Computed values

ZnCu3Ca2 (Fmmm, no. 69) was studied in r²SCAN, where its formation energy relative to the convex hull equals 46 meV per atom, its cohesive energy of the solid equals 3.01 eV atom⁻¹, its Fermi-level density of states equals 0.45 per eV per atom, its γ_band equals 6.36 mJ/(mol K²) and its crystal density equals 4.65 g/cm^3.
Within r²SCAN, Ga4Ir4Sr3 (I-43m, no. 217) is found to have a heat capacity C_v at 50 K of 111 J/(mol K), a heat capacity C_v at 100 K of 201 J/(mol K), a heat capacity C_v at 200 K of 252 J/(mol K), a heat capacity C_v at 298 K of 264 J/(mol K), a heat capacity C_v at 600 K of 272 J/(mol K) and a heat capacity C_v at 1000 K of 274 J/(mol K).
Al2ZnAg3 (Pmmn, no. 59) was studied in r²SCAN, where its formation energy relative to the convex hull equals 10 meV per atom, its cohesive energy of the solid equals 2.91 eV atom⁻¹, its Fermi-level density of states equals 0.25 per eV per atom, its γ_band equals 3.60 mJ/(mol K²) and its crystal density equals 7.62 g/cm^3.
CaNiPtSi2 (I-4m2) was studied in r²SCAN, where its formation energy relative to the convex hull equals 13 meV per atom, its cohesive energy of the solid equals 5.17 eV atom⁻¹, its Fermi-level density of states equals 0.54 per eV per atom, its γ_band equals 6.35 mJ/(mol K²), its crystal density equals 7.14 g/cm^3 and its formation energy with SOC equals -0.816 eV atom⁻¹.
Sn4Pd3MgBa2 (P-4m2, no. 115) was studied in r²SCAN, where its formation energy relative to the convex hull equals 60 meV per atom, its cohesive energy of the solid equals 3.80 eV atom⁻¹, its Fermi-level density of states equals 0.50 per eV per atom, its γ_band equals 11.8 mJ/(mol K²), its crystal density equals 7.15 g/cm^3 and its formation energy with SOC equals -0.680 eV atom⁻¹.
PtNi3Ti4Ge4 (P-43m, no. 215) was studied in PET-OMAD-S (machine-learned potential), where its average linear CTE at 300 K equals 8.009 ppm/K, its Grüneisen γ(300 K) equals 1.443, its heat capacity at 300 K under constant pressure equals 276.1 J/(mol K) and its absolute entropy at 298.15 K equals 328.1 J/(mol K).
Ir3Rh3Nb2 (Pmmm, no. 47) was studied in r²SCAN, where its formation energy relative to the convex hull equals 3 meV per atom, its cohesive energy of the solid equals 6.95 eV atom⁻¹, its Fermi-level density of states equals 0.39 per eV per atom, its γ_band equals 7.36 mJ/(mol K²), its crystal density equals 15.19 g/cm^3 and its formation energy with SOC equals -0.629 eV atom⁻¹.
AuMo2C (P63/mmc, no. 194) was studied in PBEsol+DMFT, where its γ equals 6.468 mJ/(mol K²).
The (11-20) surface of Cu3Ni (P-6m2, no. 187) (t_film = 5.0 Å) was studied in PBEsol+DMFT, where its γ equals 11.660 mJ/(mol K²).
Within r²SCAN, Pd2Ca3 (R-3, no. 148) is found to have a heat capacity C_v at 50 K of 54.0 J/(mol K), a heat capacity C_v at 100 K of 95.0 J/(mol K), a heat capacity C_v at 200 K of 116.0 J/(mol K), a heat capacity C_v at 298 K of 120.5 J/(mol K), a heat capacity C_v at 600 K of 123.5 J/(mol K) and a heat capacity C_v at 1000 K of 124.5 J/(mol K).
Within r²SCAN, Pd3AgSb8 (R-3) is found to have a formation energy relative to the convex hull of 42 meV per atom, a cohesive energy of the solid of 3.18 eV atom⁻¹, a Fermi-level density of states of 0.34 per eV per atom, a γ_band of 9.7 mJ/(mol K²), a crystal density of 8.16 g/cm^3 and a formation energy with SOC of -0.215 eV atom⁻¹.
Within r²SCAN, Sn2CuLa2 (C2/m, no. 12) is found to have a formation energy relative to the convex hull of 37 meV per atom, a cohesive energy of the solid of 4.39 eV atom⁻¹, a Fermi-level density of states of 0.34 per eV per atom, a γ_band of 4.00 mJ/(mol K²), a crystal density of 7.06 g/cm^3 and a formation energy with SOC of -0.734 eV atom⁻¹.
AlRuCo7Ta3 (P3m1, no. 156) was studied in PBEsol+DMFT, where its γ equals 68.92 mJ/(mol K²).
GaInCu2S4 (I-4, no. 82) was studied in a learned potential, harmonic, at constant volume, without any electrons' part, on a structure that the potential relaxed and DFT didn't, where its harmonic heat capacity at 298 K by a learned potential equals 180.0 J/(mol K).
Within r²SCAN, AlIrZr4 (I422, no. 97) is found to have a formation energy relative to the convex hull of 61 meV per atom, a cohesive energy of the solid of 6.10 eV atom⁻¹, a Fermi-level density of states of 0.78 per eV per atom, a γ_band of 11.04 mJ/(mol K²), a crystal density of 7.97 g/cm^3 and a formation energy with SOC of -0.524 eV atom⁻¹.
Within r²SCAN, Dy2TiO5 (Pnma) is found to have an entropy of lattice vibrations at 50 K of 10.4 J/(mol K), an entropy of lattice vibrations at 100 K of 39.2 J/(mol K), an entropy of lattice vibrations at 200 K of 104.0 J/(mol K), an entropy of lattice vibrations at 298 K of 159.2 J/(mol K), an entropy of lattice vibrations at 600 K of 279.2 J/(mol K) and an entropy of lattice vibrations at 1000 K of 376.8 J/(mol K).
Within r2SCAN+U, FeBe2Y2Si2O10 (P21/c, no. 14) is found to have an entropy of lattice vibrations at 50 K of 8 J/(mol K), an entropy of lattice vibrations at 100 K of 44 J/(mol K), an entropy of lattice vibrations at 200 K of 146 J/(mol K), an entropy of lattice vibrations at 298 K of 241 J/(mol K), an entropy of lattice vibrations at 600 K of 473 J/(mol K) and an entropy of lattice vibrations at 1000 K of 672 J/(mol K).
BiSbO3 (Pnnm, no. 58) was studied in r2SCAN+rVV10, where its entropy of lattice vibrations at 50 K equals 20.5 J/(mol K), its entropy of lattice vibrations at 100 K equals 51.0 J/(mol K), its entropy of lattice vibrations at 200 K equals 101.0 J/(mol K), its entropy of lattice vibrations at 298 K equals 139.0 J/(mol K), its entropy of lattice vibrations at 600 K equals 216.5 J/(mol K) and its entropy of lattice vibrations at 1000 K equals 278.0 J/(mol K).
Mg2CaSb2 (P-3m1, no. 164) (2 GPa) was studied in PET-OMAD-S (machine-learned potential), where its absolute entropy at 298.15 K equals 174.05 J/(mol K).
Within r²SCAN, Au3BaSi (R3m, no. 160) is found to have a formation energy relative to the convex hull of 0.0 meV per atom, a cohesive energy of the solid of 4.00 eV atom⁻¹, a Fermi-level density of states of 0.29 per eV per atom, a γ_band of 3.35 mJ/(mol K²), a crystal density of 10.77 g/cm^3 and a formation energy with SOC of -0.610 eV atom⁻¹.
ErAsSe (Pnma, no. 62) was studied in r²SCAN, where its formation energy relative to the convex hull equals 0.0 meV per atom, its Fermi-level density of states equals 0.008 per eV per atom, its γ_band equals 0.057 mJ/(mol K²) and its crystal density equals 8.18 g/cm^3.
RhFeYSi2 (I-4m2, no. 119) was studied in r²SCAN, where its formation energy relative to the convex hull equals 29 meV per atom, its cohesive energy of the solid equals 5.57 eV atom⁻¹, its Fermi-level density of states equals 0.44 per eV per atom, its γ_band equals 5.15 mJ/(mol K²) and its crystal density equals 6.40 g/cm^3.
GaPtRuSc (F-43m, no. 216) was studied in r²SCAN, where its formation energy relative to the convex hull equals 0.0 meV per atom, its cohesive energy of the solid equals 5.57 eV atom⁻¹, its Fermi-level density of states equals 0.10 per eV per atom, its γ_band equals 0.96 mJ/(mol K²), its crystal density equals 11.26 g/cm^3 and its formation energy with SOC equals -0.851 eV atom⁻¹.
Within PBEsol+DMFT, BaCoNiP2 (I-4m2) is found to have a γ of 11.885 mJ/(mol K²).